First-principles data

We ran DFT-r2SCAN on CaLa4Ag5 in P4/mmm and found that its unscreened Drude plasma energy is 4.26 eV, its minimum principal-axis bare plasma energy ħω_p,min is 3.56 eV, its first (lowest) plasmon energy is 10.56 eV, its −ε′/ε″ (633 nm) is 0.35, its solar absorptance α$_{s}$ (opaque) is 40 % and its T$_{lum}$ (film thickness 10 nm) is 38 %.
We ran DFT-r2SCAN on the Ca-Ir-Ga compound Ca$_{3}$IrGa$_{3}$ in C2/m, No. 12 and found that its unscreened Drude plasma energy is 2.88 eV, its minimum principal-axis bare plasma energy ħω_p,min is 1.84 eV, its first (lowest) plasmon energy is 12.72 eV, its −ε′/ε″ (633 nm) is 0.13, its solar absorptance α$_{s}$ (opaque) is 45 % and its T$_{lum}$ (film thickness 10 nm) is 31 %.
We ran DFT-r2SCAN on the La-Pd-Zn compound La$_{2}$Pd$_{3}$Zn$_{2}$ in C2/m, No. 12 and found that its unscreened Drude plasma energy is 3.41 eV, its minimum principal-axis bare plasma energy ħω_p,min is 2.89 eV, its first (lowest) plasmon energy is 11.35 eV, its −ε′/ε″ (633 nm) is 0.12, its solar absorptance α$_{s}$ (opaque) is 43 % and its T$_{lum}$ (film thickness 10 nm) is 32 %.
We ran DFT-r2SCAN on CaMg2Rh in Pnma and found that its unscreened Drude plasma energy is 3.79 eV, its minimum principal-axis bare plasma energy ħω_p,min is 3.47 eV, its first (lowest) plasmon energy is 7.47 eV, its −ε′/ε″ (633 nm) is 0.49, its solar absorptance α$_{s}$ (opaque) is 35 % and its T$_{lum}$ (film thickness 10 nm) is 33 %.
When the Ta-Al compound Ta$_{3}$Al$_{5}$ in Cmmm, No. 65 is calculated with DFT-r2SCAN, the unscreened Drude plasma energy is 4.47 eV, the minimum principal-axis bare plasma energy ħω_p,min is 4.20 eV, the first (lowest) plasmon energy is 18.98 eV, the −ε′/ε″ (633 nm) is 0.10, the solar absorptance α$_{s}$ (opaque) is 39 % and the T$_{lum}$ (film thickness 10 nm) is 24 %.
We ran DFT-r2SCAN on the Mo-Rh-Pt compound MoRh$_{2}$Pt in Amm2, No. 38 and found that its unscreened Drude plasma energy is 3.44 eV, its minimum principal-axis bare plasma energy ħω_p,min is 3.17 eV, its first (lowest) plasmon energy is 9.91 eV, its solar absorptance α$_{s}$ (opaque) is 33 %, its T$_{lum}$ (film thickness 10 nm) is 7 % and its width of the hyperbolic region is 0.00 eV.
When the Y-Zr-Cu compound Y$_{2}$ZrCu in P4/mmm, No. 123 is calculated with DFT-r2SCAN, the unscreened Drude plasma energy is 3.47 eV, the minimum principal-axis bare plasma energy ħω_p,min is 3.22 eV, the first (lowest) plasmon energy is 12.69 eV, the −ε′/ε″ (633 nm) is 0.29, the solar absorptance α$_{s}$ (opaque) is 39 % and the T$_{lum}$ (film thickness 10 nm) is 28 %.
When the holmium iridium silicide HoIrSi$_{3}$ in I4mm, No. 107 is calculated with DFT-r2SCAN, the unscreened Drude plasma energy is 4.25 eV, the minimum principal-axis bare plasma energy ħω_p,min is 4.20 eV, the first (lowest) plasmon energy is 18.98 eV, the solar absorptance α$_{s}$ (opaque) is 44 %, the T$_{lum}$ (film thickness 10 nm) is 21 % and the width of the hyperbolic region is 0.00 eV.
When Sr4MgIn in P4/mmm is calculated with DFT-r2SCAN, the unscreened Drude plasma energy is 3.02 eV, the minimum principal-axis bare plasma energy ħω_p,min is 1.95 eV, the first (lowest) plasmon energy is 8.92 eV, the −ε′/ε″ (633 nm) is 1.2, the solar absorptance α$_{s}$ (opaque) is 36 % and the T$_{lum}$ (film thickness 10 nm) is 58 %.
We ran DFT-r2SCAN on PrAl2Si2 in P-3m1 and found that its unscreened Drude plasma energy is 4.45 eV, its minimum principal-axis bare plasma energy ħω_p,min is 1.90 eV, its first (lowest) plasmon energy is 14.79 eV, its interband absorption edge is 0.38 eV, its solar absorptance α$_{s}$ (opaque) is 49 % and its T$_{lum}$ (film thickness 10 nm) is 27 %.
When the Y-Rh-Sn compound YRhSn in Pnma, No. 62 is calculated with DFT-r2SCAN, the unscreened Drude plasma energy is 3.84 eV, the minimum principal-axis bare plasma energy ħω_p,min is 2.85 eV, the first (lowest) plasmon energy is 14.02 eV, the solar absorptance α$_{s}$ (opaque) is 45 %, the T$_{lum}$ (film thickness 10 nm) is 28 % and the width of the hyperbolic region is 0.00 eV.
We ran DFT-r2SCAN on the V-Cu-Sn compound V$_{2}$CuSn in P4/mmm, No. 123 and found that its unscreened Drude plasma energy is 3.69 eV, its minimum principal-axis bare plasma energy ħω_p,min is 3.44 eV, its first (lowest) plasmon energy is 15.33 eV, its solar absorptance α$_{s}$ (opaque) is 49 %, its T$_{lum}$ (film thickness 10 nm) is 19 % and its width of the hyperbolic region is 0.00 eV.
We ran DFT-r2SCAN on the Sc-Ag compound Sc$_{5}$Ag$_{3}$ in P6$_{3}$/mcm, No. 193 and found that its unscreened Drude plasma energy is 2.02 eV, its minimum principal-axis bare plasma energy ħω_p,min is 1.92 eV, its first (lowest) plasmon energy is 11.08 eV, its −ε′/ε″ (633 nm) is 0.30, its solar absorptance α$_{s}$ (opaque) is 42 % and its T$_{lum}$ (film thickness 10 nm) is 35 %.
We ran DFT-r2SCAN on the palladium tin germanide Pd$_{6}$Sn$_{2}$Ge in P$\bar{6}$2m, No. 189 and found that its unscreened Drude plasma energy is 4.87 eV, its minimum principal-axis bare plasma energy ħω_p,min is 4.54 eV, its first (lowest) plasmon energy is 14.12 eV, its solar absorptance α$_{s}$ (opaque) is 42 %, its T$_{lum}$ (film thickness 10 nm) is 18 % and its width of the hyperbolic region is 0.00 eV.
When MgAl in I41/a is calculated with DFT-r2SCAN, the unscreened Drude plasma energy is 4.97 eV, the minimum principal-axis bare plasma energy ħω_p,min is 4.35 eV, the first (lowest) plasmon energy is 13.13 eV, the −ε′/ε″ (633 nm) is 0.72, the solar absorptance α$_{s}$ (opaque) is 24 % and the T$_{lum}$ (film thickness 10 nm) is 10 %.
We ran DFT-r2SCAN on the Hf-Zr-Ir-Cu compound HfZrIrCu in F$\bar{4}$3m, No. 216 and found that its unscreened Drude plasma energy is 4.37 eV, its first (lowest) plasmon energy is 14.67 eV, its −ε′/ε″ (633 nm) is 0.50, its solar absorptance α$_{s}$ (opaque) is 43 %, its T$_{lum}$ (film thickness 10 nm) is 42 % and its interband ε$_{2}$ averaged over 800–2500 nm is 39.